At the r2SCAN level, Mg2SiGeSe6 [R3] shows a cell volume V (hexagonal axes, 30 atoms) of 656.8 Å³.
According to RPBE+D3, rhombohedral B6P (boron subphosphide) [R-3m] has a cell volume (hexagonal axes, 42 atoms) of 368.2 Å³.
At the r2SCAN level, orthorhombic YGe5 [Cmmm] shows a volume of the unit cell (Z = 4) of 489.1 Å³ and a volume per atom of 20.38 Å³.
According to MACE-MPA-0 (machine-learned potential), tetragonal BaSrHfTiO6 [P4/nmm] has a volume of the unit cell of 273.2 Å³ and a number of formula units Z of 2.
At the PET-OMat-S (machine-learned potential) level, orthorhombic Ga2AlAs3 [Imm2] shows a unit cell volume of 284.7 Å³, a number of atoms in the cell of 12 and a volume per atom of 23.72 Å³.
According to MACE-MPA-0 (machine-learned potential), monoclinic InLi7O4 [C2/m] has a unit-cell volume (Z = 2) of 313.1 Å³.
According to r2SCAN+rVV10, WIr2Si2 [P-3m1] has a conventional cell volume (5 atoms) of 73.88 Å³.
According to r2SCAN, orthorhombic RuAsP [Pmn21] has a conventional cell volume of 94.14 Å³ and a number of formula units Z of 2.
According to r2SCAN+rVV10, trigonal tellurium has a volume of the unit cell (3 atoms) of 102.8 Å³.
At the r2SCAN+U+rVV10 level, rhombohedral NaY6CoI12 [R-3] shows a cell volume (hexagonal axes) of 2178 Å³, a number of formula units Z of 3 and a volume per atom of 36.30 Å³.
According to r2SCAN, rhombohedral NdCoO3 (neodymium cobaltite) [R-3c] has a conventional cell volume (hexagonal axes, 30 atoms) of 320.7 Å³.
At the mBEEF level, trigonal KLiPdF6 [P312] shows a unit cell volume (9 atoms) of 135.5 Å³ and a volume per atom of 15.05 Å³.